Simulation summary

[r²SCAN] BaAl2Si2 (space group #63): intraband plasma frequency = 2.20 eV, RMS Fermi velocity = 5.30 ×10⁵ m/s, λ × ρ_0 = 58.4 ×10⁻¹⁶ Ω m², minimum plasma energy ħω_p = 1.79 eV, largest principal plasma frequency = 2.43 eV, ρλ along the most favorable axis = 48.3 ×10⁻¹⁶ Ω m²
[r²SCAN] Ti2VZnC (space group #123): intraband plasma frequency = 1.81 eV, RMS Fermi velocity = 1.67 ×10⁵ m/s, λ × ρ_0 = 28.1 ×10⁻¹⁶ Ω m², minimum plasma energy ħω_p = 1.73 eV, largest principal plasma frequency = 1.85 eV, ρλ along the most favorable axis = 25.8 ×10⁻¹⁶ Ω m²
[r²SCAN+rVV10] RhIrTe4 (space group #10): intraband plasma frequency = 4.78 eV, RMS Fermi velocity = 6.26 ×10⁵ m/s, λ × ρ_0 = 14.4 ×10⁻¹⁶ Ω m², minimum plasma energy ħω_p = 3.83 eV, largest principal plasma frequency = 5.24 eV, ρλ along the most favorable axis = 12.2 ×10⁻¹⁶ Ω m²
[r²SCAN] NiPtAu2 (space group #99): intraband plasma frequency = 4.50 eV, RMS Fermi velocity = 4.20 ×10⁵ m/s, λ × ρ_0 = 11.9 ×10⁻¹⁶ Ω m², minimum plasma energy ħω_p = 3.39 eV, largest principal plasma frequency = 4.97 eV, ρλ along the most favorable axis = 9.55 ×10⁻¹⁶ Ω m²
[r²SCAN] ordered Hf0.5Ti1.5Rh3 (space group #11): intraband plasma frequency = 2.66 eV, RMS Fermi velocity = 2.64 ×10⁵ m/s, λ × ρ_0 = 20.4 ×10⁻¹⁶ Ω m², minimum plasma energy ħω_p = 2.46 eV, largest principal plasma frequency = 2.80 eV, ρλ along the most favorable axis = 18.0 ×10⁻¹⁶ Ω m²
[r²SCAN] Zr4InAsN2 (space group #187): intraband plasma frequency = 3.07 eV, RMS Fermi velocity = 4.02 ×10⁵ m/s, λ × ρ_0 = 23.1 ×10⁻¹⁶ Ω m², minimum plasma energy ħω_p = 2.59 eV, largest principal plasma frequency = 3.28 eV, ρλ along the most favorable axis = 20.9 ×10⁻¹⁶ Ω m²
[r²SCAN+rVV10] Sr2ZnSnN (space group P21/m): intraband plasma frequency = 2.54 eV, RMS Fermi velocity = 3.78 ×10⁵ m/s, λ × ρ_0 = 41.8 ×10⁻¹⁶ Ω m², minimum plasma energy ħω_p = 0.77 eV, largest principal plasma frequency = 4.21 eV, ρλ along the most favorable axis = 19.0 ×10⁻¹⁶ Ω m²
[r²SCAN] La3Zn4Ga4 (space group #71): intraband plasma frequency = 3.14 eV, RMS Fermi velocity = 4.12 ×10⁵ m/s, λ × ρ_0 = 22.4 ×10⁻¹⁶ Ω m², minimum plasma energy ħω_p = 2.29 eV, largest principal plasma frequency = 3.70 eV, ρλ along the most favorable axis = 17.8 ×10⁻¹⁶ Ω m²
[r²SCAN] thiospinel CuIr2S4 (space group Fd-3m): intraband plasma frequency = 2.28 eV, RMS Fermi velocity = 2.52 ×10⁵ m/s, λ × ρ_0 = 24.7 ×10⁻¹⁶ Ω m²
[r²SCAN] TiNb3Al4 (space group #31): intraband plasma frequency = 2.10 eV, RMS Fermi velocity = 2.15 ×10⁵ m/s, λ × ρ_0 = 25.9 ×10⁻¹⁶ Ω m², minimum plasma energy ħω_p = 1.67 eV, largest principal plasma frequency = 2.48 eV, ρλ along the most favorable axis = 19.7 ×10⁻¹⁶ Ω m²
[r²SCAN] ScZn2Al (space group #63): intraband plasma frequency = 4.86 eV, RMS Fermi velocity = 6.21 ×10⁵ m/s, λ × ρ_0 = 14.0 ×10⁻¹⁶ Ω m², minimum plasma energy ħω_p = 4.59 eV, largest principal plasma frequency = 5.13 eV, ρλ along the most favorable axis = 12.9 ×10⁻¹⁶ Ω m²
[r²SCAN] CaZrFe2Si2C (space group #8): intraband plasma frequency = 1.24 eV, RMS Fermi velocity = 1.56 ×10⁵ m/s, λ × ρ_0 = 53.5 ×10⁻¹⁶ Ω m², minimum plasma energy ħω_p = 0.99 eV, largest principal plasma frequency = 1.37 eV, ρλ along the most favorable axis = 45.5 ×10⁻¹⁶ Ω m²
[r²SCAN] La2MgAg (space group #123): intraband plasma frequency = 3.64 eV, RMS Fermi velocity = 3.86 ×10⁵ m/s, λ × ρ_0 = 15.6 ×10⁻¹⁶ Ω m², minimum plasma energy ħω_p = 3.51 eV, largest principal plasma frequency = 3.71 eV, ρλ along the most favorable axis = 14.8 ×10⁻¹⁶ Ω m²
[r²SCAN] ScHf2Zr7 (space group Immm): intraband plasma frequency = 2.98 eV, RMS Fermi velocity = 2.92 ×10⁵ m/s, λ × ρ_0 = 17.8 ×10⁻¹⁶ Ω m², minimum plasma energy ħω_p = 2.54 eV, largest principal plasma frequency = 3.22 eV, ρλ along the most favorable axis = 14.5 ×10⁻¹⁶ Ω m²
[r²SCAN] LaMgAuGa (space group #216): intraband plasma frequency = 5.41 eV, RMS Fermi velocity = 8.36 ×10⁵ m/s, λ × ρ_0 = 14.3 ×10⁻¹⁶ Ω m²
[r²SCAN] LaMg2Ge (space group P4/mmm): intraband plasma frequency = 4.89 eV, RMS Fermi velocity = 7.48 ×10⁵ m/s, λ × ρ_0 = 15.9 ×10⁻¹⁶ Ω m², minimum plasma energy ħω_p = 4.87 eV, largest principal plasma frequency = 4.91 eV, ρλ along the most favorable axis = 15.6 ×10⁻¹⁶ Ω m²
[r²SCAN] Mg3Rh3Ga (space group #65): intraband plasma frequency = 4.58 eV, RMS Fermi velocity = 6.81 ×10⁵ m/s, λ × ρ_0 = 16.9 ×10⁻¹⁶ Ω m², minimum plasma energy ħω_p = 4.40 eV, largest principal plasma frequency = 4.92 eV, ρλ along the most favorable axis = 15.2 ×10⁻¹⁶ Ω m²
[r²SCAN] Ca3Ru4Ga4 (space group #217): intraband plasma frequency = 1.75 eV, RMS Fermi velocity = 2.93 ×10⁵ m/s, λ × ρ_0 = 49.4 ×10⁻¹⁶ Ω m²
[r²SCAN] Cr6RhIr5 (space group Immm): intraband plasma frequency = 4.57 eV, RMS Fermi velocity = 2.90 ×10⁵ m/s, λ × ρ_0 = 7.86 ×10⁻¹⁶ Ω m², minimum plasma energy ħω_p = 4.38 eV, largest principal plasma frequency = 4.81 eV, ρλ along the most favorable axis = 7.33 ×10⁻¹⁶ Ω m²
[r²SCAN] NbV2Ga (space group #123): intraband plasma frequency = 2.69 eV, RMS Fermi velocity = 4.01 ×10⁵ m/s, λ × ρ_0 = 28.2 ×10⁻¹⁶ Ω m², minimum plasma energy ħω_p = 2.39 eV, largest principal plasma frequency = 3.21 eV, ρλ along the most favorable axis = 20.0 ×10⁻¹⁶ Ω m²
[r²SCAN] LaNiIn (space group #62): intraband plasma frequency = 2.44 eV, RMS Fermi velocity = 3.67 ×10⁵ m/s, λ × ρ_0 = 33.3 ×10⁻¹⁶ Ω m², minimum plasma energy ħω_p = 2.00 eV, largest principal plasma frequency = 2.77 eV, ρλ along the most favorable axis = 28.4 ×10⁻¹⁶ Ω m²
[r²SCAN] CaMgPt2Ga2 (space group P-3m1): intraband plasma frequency = 6.30 eV, RMS Fermi velocity = 8.49 ×10⁵ m/s, λ × ρ_0 = 11.2 ×10⁻¹⁶ Ω m², minimum plasma energy ħω_p = 4.17 eV, largest principal plasma frequency = 7.13 eV, ρλ along the most favorable axis = 9.10 ×10⁻¹⁶ Ω m²
[r²SCAN+rVV10] SrPdPtBi2 (space group #11): intraband plasma frequency = 3.84 eV, RMS Fermi velocity = 5.76 ×10⁵ m/s, λ × ρ_0 = 20.6 ×10⁻¹⁶ Ω m², minimum plasma energy ħω_p = 2.95 eV, largest principal plasma frequency = 4.27 eV, ρλ along the most favorable axis = 16.6 ×10⁻¹⁶ Ω m²
[r²SCAN] Sr3Rh3Sn (space group #63): intraband plasma frequency = 2.55 eV, RMS Fermi velocity = 3.38 ×10⁵ m/s, λ × ρ_0 = 28.3 ×10⁻¹⁶ Ω m², minimum plasma energy ħω_p = 1.63 eV, largest principal plasma frequency = 3.66 eV, ρλ along the most favorable axis = 15.6 ×10⁻¹⁶ Ω m²